DFT results

## Ti3GeN2 (space group P63/mmc)
MACE-MPA-0 (machine-learned potential) results
volume of the unit cell: 141.5 Å³
number of formula units Z: 2

## cubic MnSe (space group Fm-3m, No. 225)
MACE-MPA-0 (machine-learned potential) results
volume of the unit cell: 160.7 Å³
number of formula units Z: 4
volume per atom: 20.08 Å³

## ScCuZn (space group Amm2)
DFT (r2SCAN) results
volume of the unit cell (Z = 8): 373.2 Å³

## Pd2CuSn (space group P4/mmm)
rMS-RPBEl results
volume of the unit cell: 61.03 Å³
number of atoms in the cell: 4

## tetragonal RbCo2P2 (space group I4/mmm, No. 139)
SevenNet-0 (machine-learned potential) results
volume of the unit cell (Z = 2): 191.9 Å³
volume per atom: 19.19 Å³

## monoclinic Th2NBr3 (space group C2/m, No. 12)
r²SCAN+rVV10 results
volume of the unit cell (24 atoms): 655.0 Å³
volume per atom: 27.29 Å³

## hcp Co (space group P63/mmc)
rVV10 results
volume of the unit cell: 21.98 Å³
number of atoms in the cell: 2

## ζ-V4C3
DFT (PBEsol) results
volume of the unit cell (hexagonal axes, Z = 3): 200.1 Å³

## YInN2 (space group P4/nmm)
PET-OMAD-S (machine-learned potential) results
volume of the unit cell: 107.8 Å³
number of atoms in the cell: 8

## rhombohedral perovskite LaAlO3
r²SCANh results
volume of the unit cell (hexagonal axes): 325.2 Å³
number of atoms in the cell: 30

## tetragonal TbAgTe2 (space group P-421m, No. 113)
r²SCANh results
volume of the unit cell (8 atoms): 240.0 Å³
volume per atom: 30.00 Å³

## double perovskite LiSr2ReO6 (space group I4/m, No. 87)
DFT (r2SCAN) results
volume of the unit cell (Z = 2): 243.6 Å³
volume per atom: 12.18 Å³

## In8AsPSb6 (space group Imm2)
WC results
volume of the unit cell: 1060 Å³
number of atoms in the cell: 32

## tetragonal SmMn2Si2 (space group I4/mmm, No. 139)
PET-OMat-S (machine-learned potential) results
volume of the unit cell: 161.2 Å³
number of formula units Z: 2

## monoclinic ZnGa2Se2S2 (space group Pm, No. 6)
rev-vdW-DF2 results
volume of the unit cell: 306.8 Å³
number of atoms in the cell: 14

## trigonal Ga2TeSe (space group P-3m1, No. 164)
MACE-MPA-0+D3(BJ) (machine-learned potential) results
volume of the unit cell (8 atoms): 216.2 Å³

## tetragonal CsAuS2 (space group P4/mbm, No. 127)
r²SCAN+rVV10 results
volume of the unit cell: 227.6 Å³
number of formula units Z: 2

## orthorhombic Nb4SiGe2Sn3 (space group Imm2, No. 44)
DFT (PBEsol) results
volume of the unit cell (20 atoms): 411.1 Å³

## ZrRhPdAu (space group Pmmm)
DFT (r2SCAN) results
volume of the unit cell (Z = 1): 65.12 Å³
volume per atom: 16.28 Å³

## orthorhombic HfNi (space group Pnma, No. 62)
DFT (r2SCAN) results
volume of the unit cell: 128.2 Å³
number of atoms in the cell: 8
volume per atom: 16.03 Å³

## orthorhombic CoNiCu (space group Imm2, No. 44)
DFT (PBEsol) results
volume of the unit cell (6 atoms): 64.16 Å³

## hexagonal LaZnSi (space group P63/mmc, No. 194)
DFT (r2SCAN) results
volume of the unit cell: 135.2 Å³
number of formula units Z: 2

## α-cristobalite SiO2
WC results
volume of the unit cell: 154.5 Å³
number of atoms in the cell: 12
volume per atom: 12.88 Å³

## trigonal Sn2Ge5Si5 (space group P3m1, No. 156)
MACE-MPA-0 (machine-learned potential) results
volume of the unit cell: 286.3 Å³
number of formula units Z: 1
volume per atom: 23.86 Å³